Computed values

Crystal & Symmetry & Functional & Result \\
\hline
Hf2FeP & P21/m & r2SCAN & field gradient Vzz (Fe) 5.99 ×10²¹ V/m²; field gradient's asymmetry (Fe) 0.70; field gradient Vzz (P) -1.09 ×10²¹ V/m²; field gradient's asymmetry (P) 0.75 \\
V2TiO7 & Pa-3 & r2SCAN & field gradient Vzz (Ti) 0.00 ×10²¹ V/m²; field gradient Vzz (V) 2.22 ×10²¹ V/m²; field gradient's asymmetry (V) 0.00; quadrupole coupling size (V) 2.79 MHz; highest NQR line (V) 0.597 MHz \\
BiAgNa2Br6 & R3 & r2SCAN+rVV10 & field gradient Vzz (Ag) 0.42 ×10²¹ V/m²; field gradient's asymmetry (Ag) 0.00; field gradient Vzz (Bi) 0.70 ×10²¹ V/m²; field gradient's asymmetry (Bi) 0.00; quadrupole coupling size (Bi) 7.13 MHz; highest NQR line (Bi) 1.19 MHz \\
C7H9ClN4O2 & P-1 & r2SCAN+rVV10 & field gradient Vzz (Cl) 35.9 ×10²¹ V/m²; field gradient's asymmetry (Cl) 0.33; quadrupole coupling size (Cl) 71.0 MHz; highest NQR line (Cl) 36.1 MHz \\
HfCu2Te3 & C2/m & r2SCAN & field gradient Vzz (Hf) -12.0 ×10²¹ V/m²; field gradient's asymmetry (Hf) 0.16; quadrupole coupling size (Hf) 977 MHz; highest NQR line (Hf) 209 MHz \\
V6IrGa & Pm-3 & r2SCAN & field gradient Vzz (V) -3.00 ×10²¹ V/m²; field gradient's asymmetry (V) 0.06; quadrupole coupling size (V) 3.77 MHz; highest NQR line (V) 0.808 MHz; field gradient Vzz (Ir) 0.00 ×10²¹ V/m²; field gradient Vzz (Ga) 0.00 ×10²¹ V/m² \\
Mo6MgTe6 & C2/m & r2SCAN+rVV10 & field gradient Vzz (Mg) -1.61 ×10²¹ V/m²; field gradient's asymmetry (Mg) 0.35; quadrupole coupling size (Mg) 7.74 MHz; highest NQR line (Mg) 2.27 MHz \\
SnGaLiF6 & P312 & r2SCAN & field gradient Vzz (Li) -0.013 ×10²¹ V/m²; field gradient's asymmetry (Li) 0.00; quadrupole coupling size (Li) 0.013 MHz; highest NQR line (Li) 0.006 MHz; field gradient Vzz (Ga) 0.48 ×10²¹ V/m²; field gradient's asymmetry (Ga) 0.00 \\
Sc8As3Te4Se & R-3m & r2SCAN & field gradient Vzz (As) -0.35 ×10²¹ V/m²; field gradient's asymmetry (As) 0.54; quadrupole coupling size (As) 2.62 MHz; highest NQR line (As) 1.37 MHz; field gradient Vzz (Se) -1.20 ×10²¹ V/m²; field gradient's asymmetry (Se) 0.00 \\
Pt4Y & Imma & r2SCAN & field gradient Vzz (Y) 1.91 ×10²¹ V/m²; field gradient's asymmetry (Y) 0.59 \\
AuMnCr2N & Pmm2 & r2SCAN & field gradient Vzz (Mn) -6.75 ×10²¹ V/m²; field gradient's asymmetry (Mn) 0.09; quadrupole coupling size (Mn) 53.9 MHz; highest NQR line (Mn) 16.1 MHz; field gradient Vzz (N) 1.50 ×10²¹ V/m²; field gradient's asymmetry (N) 0.22 \\
Al2AuCu8 & C2/m & r2SCAN & field gradient Vzz (Al) -0.40 ×10²¹ V/m²; field gradient's asymmetry (Al) 0.18; quadrupole coupling size (Al) 1.43 MHz; highest NQR line (Al) 0.426 MHz \\
CrGaNa2F8 & Cmmm & r2SCAN+U & field gradient Vzz (Na) -1.03 ×10²¹ V/m²; field gradient's asymmetry (Na) 0.69; quadrupole coupling size (Na) 2.59 MHz; highest NQR line (Na) 1.39 MHz; field gradient Vzz (Ga) -10.2 ×10²¹ V/m²; field gradient's asymmetry (Ga) 0.64 \\
PtCo2Fe & I-4m2 & r2SCAN & field gradient Vzz (Fe) -0.75 ×10²¹ V/m²; field gradient's asymmetry (Fe) 0.00 \\
Zn4CuTi5 & Pmma & r2SCAN & field gradient Vzz (Cu) 1.35 ×10²¹ V/m²; field gradient's asymmetry (Cu) 0.31; quadrupole coupling size (Cu) 7.17 MHz; highest NQR line (Cu) 3.64 MHz \\
Pt2ThKSb2 & P-3m1 & r2SCAN+rVV10 & field gradient Vzz (K) -0.42 ×10²¹ V/m²; field gradient's asymmetry (K) 0.00; quadrupole coupling size (K) 0.614 MHz; highest NQR line (K) 0.307 MHz; field gradient's asymmetry (Th) 0.00 \\
Sc2MgRh4Ga & R-3m & r2SCAN & field gradient Vzz (Sc) 0.08 ×10²¹ V/m²; field gradient's asymmetry (Sc) 0.00; quadrupole coupling size (Sc) 0.411 MHz; highest NQR line (Sc) 0.088 MHz; field gradient Vzz (Mg) 0.14 ×10²¹ V/m²; field gradient's asymmetry (Mg) 0.00 \\
ThHg2Cs2S5 & P2/c & r2SCAN+rVV10 & field gradient Vzz (Cs) 7.96 ×10²¹ V/m²; field gradient's asymmetry (Cs) 0.99; quadrupole coupling size (Cs) 0.660 MHz; highest NQR line (Cs) 0.127 MHz; field gradient Vzz (Th) -13.9 ×10²¹ V/m²; field gradient's asymmetry (Th) 0.84 \\
CsGeBr2F & Cm & r2SCAN+rVV10 & field gradient Vzz (Cs) -1.16 ×10²¹ V/m²; field gradient's asymmetry (Cs) 0.39; quadrupole coupling size (Cs) 0.096 MHz; highest NQR line (Cs) 0.020 MHz; field gradient Vzz (Ge) -13.4 ×10²¹ V/m²; field gradient's asymmetry (Ge) 0.00 \\
In6IrBa2 & P-3m1 & r2SCAN & field gradient Vzz (Ba) 0.63 ×10²¹ V/m²; field gradient's asymmetry (Ba) 0.00; quadrupole coupling size (Ba) 3.60 MHz; highest NQR line (Ba) 1.80 MHz; field gradient Vzz (In) -15.8 ×10²¹ V/m²; field gradient's asymmetry (In) 0.10 \\
Al4PtRuY2 & Amm2 & r2SCAN & field gradient Vzz (Ru) 5.76 ×10²¹ V/m²; field gradient's asymmetry (Ru) 0.77; quadrupole coupling size (Ru) 64.1 MHz; highest NQR line (Ru) 17.6 MHz \\
ZnAcIO6 & P312 & r2SCAN & field gradient Vzz (I) 0.42 ×10²¹ V/m²; field gradient's asymmetry (I) 0.00; quadrupole coupling size (I) 6.98 MHz; highest NQR line (I) 2.10 MHz; field gradient Vzz (O) 13.7 ×10²¹ V/m²; field gradient's asymmetry (O) 0.24 \\
Zn6AgMg2 & C2/m & r2SCAN & field gradient Vzz (Mg) -0.81 ×10²¹ V/m²; field gradient's asymmetry (Mg) 0.82; quadrupole coupling size (Mg) 3.88 MHz; highest NQR line (Mg) 1.06 MHz; field gradient Vzz (Ag) 9.36 ×10²¹ V/m²; field gradient's asymmetry (Ag) 0.40 \\
IrCoMnTa & Pmmm & r2SCAN & field gradient Vzz (Ta) 13.4 ×10²¹ V/m²; quadrupole coupling size (Ta) 1029 MHz; highest NQR line (Ta) 219 MHz; field gradient Vzz (Mn) -1.95 ×10²¹ V/m²; field gradient's asymmetry (Mn) 0.35 \\